DFT results

Ba7Bi4O (space group C2/m), holes / HSE06+SOC / highest power factor over relaxation time (300 K) 6.2 ×10¹⁰ W/(m K² s) / highest power factor over relaxation time (600 K) 6.2 ×10¹⁰ W/(m K² s) / highest power factor over relaxation time (900 K) 5.7 ×10¹⁰ W/(m K² s)
Zr2Ni2AlBi (space group I-42d), p-type transport / r²SCAN+SOC (remark: The undoped crystal's own electrons and holes change the coefficient by 10 μV/K or more up to 10¹⁹ per cm³ at 600 K and up to 10²⁰ at 900 K, and the second set's often at heavier doping and lower temperature too. Those values, of which some even have their sign reversed, hang on the gap, and on giving electrons and holes the same relaxation time. HSE06 gives these bands a gap of 0.68 eV) / highest power factor over relaxation time (300 K) 25 ×10¹⁰ W/(m K² s) / highest power factor over relaxation time (600 K) 37 ×10¹⁰ W/(m K² s) / highest power factor over relaxation time (900 K) 38 ×10¹⁰ W/(m K² s)
BaSc2F8 (space group C2/m), holes / r²SCAN+SOC (remark: The holes are so heavy that they may hop rather than move in bands, which the calculation assumes) / highest power factor over relaxation time (300 K) 8.4 ×10¹⁰ W/(m K² s) / highest power factor over relaxation time (600 K) 6.0 ×10¹⁰ W/(m K² s) / highest power factor over relaxation time (900 K) 4.9 ×10¹⁰ W/(m K² s)
Cu4CdZnSn2S8 (space group P-42m), electron carriers / r²SCAN+SOC (remark: The undoped crystal's own electrons and holes change the coefficient by 10 μV/K or more up to 10¹⁸ per cm³ at 600 K and up to 10¹⁹ at 900 K, and the second set's often at heavier doping and lower temperature too. Those values hang on the gap, and on giving electrons and holes the same relaxation time. r2SCAN usually makes a gap too narrow. HSE06 gives these bands a gap of 1.13 eV) / highest power factor over relaxation time (300 K) 1.8 ×10¹⁰ W/(m K² s) / highest power factor over relaxation time (600 K) 7.5 ×10¹⁰ W/(m K² s) / highest power factor over relaxation time (900 K) 16 ×10¹⁰ W/(m K² s)
K3VO(CO3)(O2)2 (space group Cm), p-type transport / HSE06+SOC (remark: The holes are so heavy that they may hop rather than move in bands, which the calculation assumes) / highest power factor over relaxation time (300 K) 2.6 ×10¹⁰ W/(m K² s) / highest power factor over relaxation time (600 K) 1.6 ×10¹⁰ W/(m K² s) / highest power factor over relaxation time (900 K) 1.5 ×10¹⁰ W/(m K² s)
rhombohedral Bi2Te3, electron carriers / r²SCAN+SOC (remark: The undoped crystal's own electrons and holes change the coefficient by 10 μV/K or more up to 10¹⁹ per cm³ at 300 K, up to 10¹⁹ at 600 K and up to 10²⁰ at 900 K, and the second set's often at heavier doping and lower temperature too. Those values, of which some even have their sign reversed, hang on the gap, and on giving electrons and holes the same relaxation time. r2SCAN usually makes a gap too narrow. HSE06 gives these bands a gap of 0.09 eV) / highest power factor over relaxation time (with a coefficient of at least 100 microvolt per K, 600 K) 10 ×10¹⁰ W/(m K² s) / highest power factor over relaxation time (with a coefficient of at least 100 microvolt per K, 900 K) 15 ×10¹⁰ W/(m K² s)
RbGeBr3 (space group Pna21), electron carriers / HSE06+SOC / highest power factor over relaxation time (with a coefficient of at least 100 microvolt per K, 300 K) 9.5 ×10¹⁰ W/(m K² s)
CuZn2GaS4 (space group I-42m), p-type transport / r²SCAN+SOC / highest power factor over relaxation time (300 K) 19 ×10¹⁰ W/(m K² s) / highest power factor over relaxation time (600 K) 46 ×10¹⁰ W/(m K² s) / highest power factor over relaxation time (900 K) 58 ×10¹⁰ W/(m K² s)
NaGeTaO5 (space group C2/c), electron carriers / HSE06+SOC / highest power factor over relaxation time (300 K) 4.6 ×10¹⁰ W/(m K² s) / highest power factor over relaxation time (600 K) 15 ×10¹⁰ W/(m K² s) / highest power factor over relaxation time (900 K) 26 ×10¹⁰ W/(m K² s)
ZnIn2SeS3 (space group P2/m), p-type transport / r²SCAN+SOC / highest power factor over relaxation time (with a coefficient of at least 100 microvolt per K, 300 K) 6.0 ×10¹⁰ W/(m K² s)
MgSn(BO3)2 (space group R-3), electron carriers / r²SCAN+SOC / highest power factor over relaxation time (300 K) 3.8 ×10¹⁰ W/(m K² s) / highest power factor over relaxation time (600 K) 11 ×10¹⁰ W/(m K² s) / highest power factor over relaxation time (900 K) 19 ×10¹⁰ W/(m K² s)
elpasolite Cs2NaYF6, electron carriers / HSE06+SOC / highest power factor over relaxation time (with a coefficient of at least 100 microvolt per K, 900 K) 14 ×10¹⁰ W/(m K² s)